DFT results

Q: What does r2SCAN meta-GGA give for LiOsF6 [R-3]?
A: The 15 component of the elastic stiffness tensor in Voigt notation is -0.1 GPa.

Q: What does r2SCAN meta-GGA give for LaPt2Zn2 [P4/mmm]?
A: The 11 component of the elastic stiffness tensor in Voigt notation is 174 GPa, the 12 component of the elastic stiffness tensor in Voigt notation is 73.7 GPa, the 13 component of the elastic stiffness tensor in Voigt notation is 94.6 GPa, the 33 component of the elastic stiffness tensor in Voigt notation is 224 GPa, the 44 component of the elastic stiffness tensor in Voigt notation is 35.1 GPa and the 66 component of the elastic stiffness tensor in Voigt notation is 12.7 GPa.